Simulation summary

Compound; Symmetry; Case; Method; Remark; Cleavage energy [J/m²]
In3GaTe2Se2; Pm; 2D sheet, 2 ML; r2SCAN+D4+SOC; -; 0.20
MgTe; R-3m; sheet, 1 layer; PET-MAD-S 1.6+D3(BJ) (machine-learned potential); -; 0.20
LaTlI; P-3m1; sheet, 1 layer; rVV10; -; 0.27
GaTeSiAs; P3m1; 2D sheet, 3 ML; r2SCAN+D3(BJ); -; 0.30
germanium diarsenide; Pbam; 2D sheet, 1-layer slab; rVV10; -; 0.45
InGa2Te2Se; Cm; 2D sheet, 2 ML; HSE06+D3; -; 0.19
Sn2S3Te; C2/m; sheet, 1 layer; r2SCAN+D3(BJ); -; 0.28
ordered GaSe0.5S0.5; R3m; 2D sheet, 1-layer slab; SevenNet-0+D3(BJ) (machine-learned potential); -; 0.30
Ga4Se3S; C2/m; sheet, 2 layers; r2SCAN+D3(BJ); -; 0.27
Bi2Sb4SeTe8; C2/m; 2D sheet, 1-layer slab; SevenNet-0+D3(BJ) (machine-learned potential); -; 0.41
MgSb2F8; C2/m; sheet, 1 layer; r2SCAN+D3(BJ); -; 0.36
SnGeTe3; P-31m; 2D sheet, 1-layer slab; r2SCAN+rVV10; -; 0.33
WSTe; Pmma; 2D sheet, 2 ML; r2SCAN+D3(BJ); -; 0.47
CuClI; C2/m; 2D sheet, 2 ML; rev-vdW-DF2; -; 0.31
CdI2-type vanadium(II) bromide; -; 2D sheet, 4 ML; HSE06+D3; not the ground state; 0.19
HgTeCl; P-1; 2D sheet, 1-layer slab; PET-OMAD-S+D3(BJ) (machine-learned potential); -; 0.60
AsP5; Cm; 2D sheet, 2 ML; PET-MAD-S 1.6+D3(BJ) (machine-learned potential); -; 0.42
vanadium pentoxide; C2/m; 2D sheet, 2 ML; HSE06+D3; -; 0.33
hafnium zirconium titanium selenide (Hf2ZrTiSe8); P2/m; 2D sheet, 2 ML; HSE06+D3; -; 0.27
PdTeI2; P21/m; 2D sheet, 2 ML; r2SCAN+D3(BJ); -; 0.31
ThNI; P4/nmm; sheet, 3 layers; r2SCAN+D3(BJ); -; 0.29
Nb2Mo3S7Se3; Cm; sheet, 1 layer; r2SCAN+D3(BJ); -; 0.47
arsenic triselenide; C2/m; 2D sheet, 1-layer slab; r2SCAN+D3(BJ); -; 0.40
NbW2S5Te; Cm; 2D sheet, 1-layer slab; r2SCAN+D3(BJ); -; 0.47
Pt2SSe3; Cm; sheet, 1 layer; r2SCAN+D3(BJ); -; 0.43
β-arsenic telluride; -; 2D sheet, 1-layer slab; r2SCAN+D3(BJ); -; 0.38
KOsOCl4; C2/m; 2D sheet, 2 ML; r2SCAN+D3(BJ); -; 0.25
Pd2GeO6; C2/m; 2D sheet, 2 ML; r2SCAN+D3(BJ)-ATM; -; 0.30
TiSbSe4; C2/m; 2D sheet, 3 ML; rVV10; doubtful; 0.43
tantalum diselenide; R-3m; 2D sheet, 4 ML; rVV10; -; 0.48
GST124; Pbam; 2D sheet, 1-layer slab; r2SCAN+rVV10; -; 0.37
MnIrCl6; C2; sheet, 1 layer; r2SCAN+rVV10; -; 0.23